Calculated properties

## Ti2NbC [C2/m]
HSE06 results
volume of the conventional unit cell: 113.0 Å³
number of atoms in the cell: 8

## trigonal LiAg2O6 [P321]
PBEsol results
volume of the conventional unit cell (9 atoms): 93.02 Å³

## hexagonal TiKrCl3 [P63/mmc]
r2SCAN results
conventional cell volume (10 atoms): 315.7 Å³

## MoSi2-type FeAl2 [I4/mmm]
r2SCAN results
conventional cell volume (6 atoms): 75.60 Å³

## monoclinic LaY4LuO9 [Cm]
r2SCAN results
cell volume V: 422.2 Å³
number of formula units Z: 2
volume per atom: 14.07 Å³

## monoclinic Hf2ZrTiN4 [Cm]
PET-OMat-S (machine-learned potential) results
unit-cell volume: 181.4 Å³
number of formula units Z: 2
volume per atom: 11.34 Å³

## orthorhombic CdBiAs [I212121]
r²SCAN+rVV10 results
cell volume V: 341.5 Å³
number of atoms in the cell: 12

## tetragonal CaHfPt2 [P4/mmm]
r2SCAN results
unit cell volume: 80.04 Å³
number of atoms in the cell: 4
volume per atom: 20.01 Å³